| Crystal | Space group | Theory | Result |
|---|---|---|---|
| Au4AgMg | No. 12 | r2SCAN meta-GGA | imaginary part of the interband dielectric function at 0.5 eV 42; imaginary part of the interband dielectric function at 0.75 eV 25; imaginary part of the interband dielectric function at 1 eV 25; imaginary part of the interband dielectric function at 1.25 eV 19; imaginary part of the interband dielectric function at 1.5 eV 13; imaginary part of the interband dielectric function at 2 eV 6.0 |
| V2WB6 | P6/mmm | r2SCAN meta-GGA | imaginary part of the interband dielectric function at 0.5 eV 41; imaginary part of the interband dielectric function at 0.75 eV 57; imaginary part of the interband dielectric function at 1 eV 61; imaginary part of the interband dielectric function at 1.25 eV 40; imaginary part of the interband dielectric function at 1.5 eV 34; imaginary part of the interband dielectric function at 2 eV 16 |
| ZrTi3Sb4 | R3 | r2SCAN meta-GGA | imaginary part of the interband dielectric function at 0.5 eV 28; imaginary part of the interband dielectric function at 0.75 eV 23; imaginary part of the interband dielectric function at 1 eV 24; imaginary part of the interband dielectric function at 1.25 eV 23; imaginary part of the interband dielectric function at 1.5 eV 22; imaginary part of the interband dielectric function at 2 eV 18 |
| GaRuCoGe | No. 216 | r2SCAN meta-GGA | imaginary part of the interband dielectric function at 3 eV 13; imaginary part of the interband dielectric function at 5 eV 6.5 |
| GaCoLa2Sb | No. 123 | r2SCAN+rVV10 | imaginary part of the interband dielectric function at 0.5 eV 27; imaginary part of the interband dielectric function at 0.75 eV 18; imaginary part of the interband dielectric function at 1 eV 14; imaginary part of the interband dielectric function at 1.25 eV 20; imaginary part of the interband dielectric function at 1.5 eV 16; imaginary part of the interband dielectric function at 2 eV 18 |
| Ir11Mg6B6 | No. 47 | r2SCAN meta-GGA | imaginary part of the interband dielectric function at 3 eV 11; imaginary part of the interband dielectric function at 5 eV 8.6 |
| In3RuLa3Ge2 | No. 189 | r2SCAN meta-GGA | imaginary part of the interband dielectric function at 3 eV 20; imaginary part of the interband dielectric function at 5 eV 7.0 |
| Mg3Pd2PtIn3 | P-62m | r2SCAN meta-GGA | imaginary part of the interband dielectric function at 0.5 eV 81; imaginary part of the interband dielectric function at 0.75 eV 53; imaginary part of the interband dielectric function at 1 eV 49; imaginary part of the interband dielectric function at 1.25 eV 38; imaginary part of the interband dielectric function at 1.5 eV 28; imaginary part of the interband dielectric function at 2 eV 16 |
| BaAgGaSn2 | I-4m2 | r2SCAN meta-GGA | imaginary part of the interband dielectric function at 3 eV 15; imaginary part of the interband dielectric function at 5 eV 5.2 |
| Rh2PdMgO6 | No. 65 | r2SCAN meta-GGA | imaginary part of the interband dielectric function at 0.5 eV 19; imaginary part of the interband dielectric function at 0.75 eV 12; imaginary part of the interband dielectric function at 1 eV 4.8; imaginary part of the interband dielectric function at 1.25 eV 3.8; imaginary part of the interband dielectric function at 1.5 eV 3.2; imaginary part of the interband dielectric function at 2 eV 2.8 |
| AgPt8La3 | No. 160 | r2SCAN meta-GGA | imaginary part of the interband dielectric function at 0.5 eV 55; imaginary part of the interband dielectric function at 0.75 eV 39; imaginary part of the interband dielectric function at 1 eV 35; imaginary part of the interband dielectric function at 1.25 eV 32; imaginary part of the interband dielectric function at 1.5 eV 32; imaginary part of the interband dielectric function at 2 eV 20 |
| InHf4SiC2 | No. 187 | r2SCAN meta-GGA | imaginary part of the interband dielectric function at 3 eV 12; imaginary part of the interband dielectric function at 5 eV 8.5 |
| InZn8Y3 | No. 160 | r2SCAN meta-GGA | imaginary part of the interband dielectric function at 3 eV 9.6; imaginary part of the interband dielectric function at 5 eV 7.0 |
| Al4AuNi5 | No. 123 | r2SCAN meta-GGA | imaginary part of the interband dielectric function at 0.5 eV 27; imaginary part of the interband dielectric function at 0.75 eV 21; imaginary part of the interband dielectric function at 1 eV 27; imaginary part of the interband dielectric function at 1.25 eV 22; imaginary part of the interband dielectric function at 1.5 eV 15; imaginary part of the interband dielectric function at 2 eV 10 |
| rutile CrO2 | No. 136 | r2SCAN+U | imaginary part of the interband dielectric function at 3 eV 1.3; imaginary part of the interband dielectric function at 5 eV 7.6 |
| Ga4Ru5Hf | No. 123 | r2SCAN meta-GGA | imaginary part of the interband dielectric function at 3 eV 16; imaginary part of the interband dielectric function at 5 eV 8.5 |
| PdRh4Mg5 | No. 123 | r2SCAN meta-GGA | imaginary part of the interband dielectric function at 0.5 eV 57; imaginary part of the interband dielectric function at 0.75 eV 37; imaginary part of the interband dielectric function at 1 eV 19; imaginary part of the interband dielectric function at 1.25 eV 13; imaginary part of the interband dielectric function at 1.5 eV 13; imaginary part of the interband dielectric function at 2 eV 14 |
| La2Rh3Au | R-3m | r2SCAN meta-GGA | imaginary part of the interband dielectric function at 0.5 eV 48; imaginary part of the interband dielectric function at 0.75 eV 42; imaginary part of the interband dielectric function at 1 eV 37; imaginary part of the interband dielectric function at 1.25 eV 41; imaginary part of the interband dielectric function at 1.5 eV 40; imaginary part of the interband dielectric function at 2 eV 21 |
| ScZrFeIr | F-43m | r2SCAN meta-GGA | imaginary part of the interband dielectric function at 3 eV 19; imaginary part of the interband dielectric function at 5 eV 13 |
| YHfZr2N4 | R3m | r2SCAN meta-GGA | imaginary part of the interband dielectric function at 3 eV 0.89; imaginary part of the interband dielectric function at 5 eV 4.1 |
| Y9C4OI8 | No. 59 | r2SCAN+rVV10 | imaginary part of the interband dielectric function at 3 eV 3.6; imaginary part of the interband dielectric function at 5 eV 4.8 |
| PrZn2 | Imma | r2SCAN meta-GGA | imaginary part of the interband dielectric function at 3 eV 11; imaginary part of the interband dielectric function at 5 eV 7.3 |
| LaNiSn | Pnma | r2SCAN meta-GGA | imaginary part of the interband dielectric function at 3 eV 15; imaginary part of the interband dielectric function at 5 eV 8.3 |
| In2Y3Te6 | No. 12 | r2SCAN+rVV10 | imaginary part of the interband dielectric function at 0.5 eV 3.2; imaginary part of the interband dielectric function at 0.75 eV 2.4; imaginary part of the interband dielectric function at 1 eV 2.0; imaginary part of the interband dielectric function at 1.25 eV 3.2; imaginary part of the interband dielectric function at 1.5 eV 2.4; imaginary part of the interband dielectric function at 2 eV 3.3 |
| MgAuZn2 | Cmcm | r2SCAN meta-GGA | imaginary part of the interband dielectric function at 0.5 eV 78; imaginary part of the interband dielectric function at 0.75 eV 61; imaginary part of the interband dielectric function at 1 eV 45; imaginary part of the interband dielectric function at 1.25 eV 38; imaginary part of the interband dielectric function at 1.5 eV 34; imaginary part of the interband dielectric function at 2 eV 18 |
| Ti3Sc | No. 194 | r2SCAN meta-GGA | imaginary part of the interband dielectric function at 0.5 eV 49; imaginary part of the interband dielectric function at 0.75 eV 45; imaginary part of the interband dielectric function at 1 eV 34; imaginary part of the interband dielectric function at 1.25 eV 28; imaginary part of the interband dielectric function at 1.5 eV 30; imaginary part of the interband dielectric function at 2 eV 24 |
| GaRhRuY2 | No. 44 | r2SCAN meta-GGA | imaginary part of the interband dielectric function at 0.5 eV 42; imaginary part of the interband dielectric function at 0.75 eV 47; imaginary part of the interband dielectric function at 1 eV 33; imaginary part of the interband dielectric function at 1.25 eV 22; imaginary part of the interband dielectric function at 1.5 eV 21; imaginary part of the interband dielectric function at 2 eV 15 |
| Ti5PdZn2 | I4/mmm | r2SCAN meta-GGA | imaginary part of the interband dielectric function at 3 eV 18; imaginary part of the interband dielectric function at 5 eV 6.6 |
| Cu4PtZr | No. 216 | r2SCAN meta-GGA | imaginary part of the interband dielectric function at 0.5 eV 95; imaginary part of the interband dielectric function at 0.75 eV 64; imaginary part of the interband dielectric function at 1 eV 44; imaginary part of the interband dielectric function at 1.25 eV 19; imaginary part of the interband dielectric function at 1.5 eV 7.6; imaginary part of the interband dielectric function at 2 eV 18 |
| Cu2PdAsSe4 | I-4 | r2SCAN meta-GGA | imaginary part of the interband dielectric function at 0.5 eV 36; imaginary part of the interband dielectric function at 0.75 eV 22; imaginary part of the interband dielectric function at 1 eV 19; imaginary part of the interband dielectric function at 1.25 eV 13; imaginary part of the interband dielectric function at 1.5 eV 8.2; imaginary part of the interband dielectric function at 2 eV 7.5 |
| InCu4Tb | No. 216 | r2SCAN meta-GGA | imaginary part of the interband dielectric function at 3 eV 12; imaginary part of the interband dielectric function at 5 eV 7.8 |
| SnRh2As | No. 11 | r2SCAN meta-GGA | imaginary part of the interband dielectric function at 0.5 eV 16; imaginary part of the interband dielectric function at 0.75 eV 27; imaginary part of the interband dielectric function at 1 eV 25; imaginary part of the interband dielectric function at 1.25 eV 27; imaginary part of the interband dielectric function at 1.5 eV 25; imaginary part of the interband dielectric function at 2 eV 22 |